DFT results

Pd3Sb4Zr3 (I-43d, no. 220) | r2SCAN | zirconium 4d occupation number per atom: 3.0 | zirconium 4d band centre (filled states only, valence band top at zero): -2.14 eV | palladium 4d occupation number per atom: 9.2 | palladium 4d band centre (filled states only, valence band top at zero): -3.84 eV | antimony 5s occupation number per atom: 1.6 | antimony 5s band centre (filled states only, valence band top at zero): -9.49 eV
Hf3Co4As4 (Pm) | r2SCAN | hafnium 5d occupation number per atom: 3.2 | EF-referenced center of mass of the occupied Hf 5d partial DOS: -3.20 eV | cobalt 3d occupation number per atom: 7.9 | EF-referenced center of mass of the occupied Co 3d partial DOS: -2.06 eV | arsenic 4s occupation number per atom: 1.5 | EF-referenced center of mass of the occupied As 4s partial DOS: -12.36 eV
ordered Nb5Sn1.5Ge1.5 (Fmm2, no. 42) | r2SCAN | germanium 4s occupation number per atom: 1.2 | EF-referenced center of mass of the occupied Ge 4s partial DOS: -9.67 eV | germanium 4p occupation number per atom: 2.8 | EF-referenced center of mass of the occupied Ge 4p partial DOS: -3.85 eV
C12H17NS2 (P21) | r2SCAN+rVV10 | sulfur 3p occupation number per atom: 4.0 | sulfur 3p band centre (filled states only, valence band top at zero): -2.45 eV
Ir5RuSc6 (Cmmm, no. 65) | r2SCAN | scandium 3d occupation number per atom: 1.9 | EF-referenced center of mass of the occupied Sc 3d partial DOS: -2.60 eV | ruthenium 4d occupation number per atom: 7.5 | EF-referenced center of mass of the occupied Ru 4d partial DOS: -1.90 eV | iridium 5d occupation number per atom: 8.1 | EF-referenced center of mass of the occupied Ir 5d partial DOS: -2.86 eV
BiNbO6Sc (P4_2nm, no. 102) | r2SCAN | niobium 4d occupation number per atom: 2.5 | EF-referenced center of mass of the occupied Nb 4d partial DOS: -4.56 eV | oxygen 2p occupation number per atom: 4.9 | EF-referenced center of mass of the occupied O 2p partial DOS: -3.25 eV
zirconium monogermanide (Pnma, no. 62) | r2SCAN | zirconium 4d occupation number per atom: 3.2 | EF-referenced center of mass of the occupied Zr 4d partial DOS: -2.37 eV | germanium 4s occupation number per atom: 1.3 | EF-referenced center of mass of the occupied Ge 4s partial DOS: -9.50 eV | germanium 4p occupation number per atom: 2.9 | EF-referenced center of mass of the occupied Ge 4p partial DOS: -3.59 eV
AmS2O9 (P-1) | r2SCAN | oxygen 2p occupation number per atom: 4.6 | oxygen 2p band centre (filled states only, valence band top at zero): -2.95 eV